We ran r²SCAN+rVV10 on Tl$_{2}$CuVSe$_{4}$ (No. 15) and found that its theoretical density is 6.69 g/cm3 and its energy of cohesion is 3.68 eV atom⁻¹.
We ran G0W0+BSE on CuNCO (No. 11) (ε$_{biax}$ = -0.75% in the (001) plane) and found that its lowest direct exciton binding energy is 1.260 eV, its E$_{X}$ (lowest bright state) is 4.116 eV and its real part of the complex refractive index at 589 nm with excitonic effects is 1.957.
When Lu3GaSe2 (Immm) is calculated with DFT-HSE06, the calculated energy band gap is 0.00 eV.
When CaPd2Zn3 (P6/mmm) is calculated with DFT-r2SCAN, the unscreened plasma energy of the conduction electrons is 6.14 eV, the minimum unscreened plasma energy over polarizations is 5.17 eV, the lowest plasmon frequency is 6.96 eV, the −Re(ε)/Im(ε) at a wavelength of 633 nm is 1.6, the absorptance averaged over the solar spectrum in the opaque limit is 29 % and the visible light transmittance of a 10 nm film is 44 %.
We ran r²SCAN shifted to the HSE06 gap on InGeTaO$_{6}$ (No. 163) and found that its n$_{o}$(589 nm) is 2.11 and its n$_{c}$(589 nm) is 2.00.
We ran G0W0 from r²SCAN on ScHI$_{2}$ (No. 194) (start: r²SCAN) and found that its lowest direct E$_{g}$^QP (G0W0 from r2SCAN) is 3.59 eV and its lowest direct bandgap relative to the fundamental bandgap (one-shot GW from r2SCAN) is 0.29 eV.
We ran r²SCAN+rVV10 on SrCmI$_{4}$ (No. 15) and found that its Cm 6d electron count per atom (filled states) is 2.1, its Cm 5f electron count per atom (filled states) is 7.3, its centre of the filled Cm 5f band with respect to the valence band maximum is -4.25 eV, its I 5p orbital occupancy per atom is 5.4 and its mean energy of the filled iodine 5p states measured from the valence band edge is -4.66 eV.
When AgBi$_{5}$Te$_{8}$ (No. 216) is calculated with r²SCAN+rVV10, the elastic shear modulus is 4.9 GPa, the Young's modulus E is 14.1 GPa, the Poisson's ratio ν is 0.44, the theoretical density is 6.87 g/cm3, the bulk modulus of elasticity is 42.2 GPa and the universal elastic anisotropy index is 0.44.
When MgGaVO4 (P4_122, no. 91) is calculated with r²SCAN+U and HSE06, the ion-clamped dielectric constant is 3.83, the lattice contribution to the permittivity ε$_{latt}$ is 5.86, the n is 1.96, the birefringence magnitude is 0.044, the R (below E$_{g}$) is 0.105 and the electronic polarizability volume is 8.35 Å³ per formula unit.
We ran r²SCAN+U on MgNiFe4O8 (C2/m) (at 600 K) and found that its median mean free path (MFP) of heat-conducting phonons is 55 nm, its median group speed of heat-conducting phonon modes is 4.0 km s⁻¹ and its median relaxation time of heat-carrying phonons is 12 ps.
When Mg$_{2}$Ti(CN$_{2}$)N$_{2}$ (No. 194) is calculated with r²SCAN+rVV10, the formation energy is -1.18 eV atom⁻¹.
We ran r²SCAN+U on Lu$_{4}$HfMo$_{3}$O$_{14}$ (No. 148) and found that its mean atomic volume is 12.2 Å³/atom.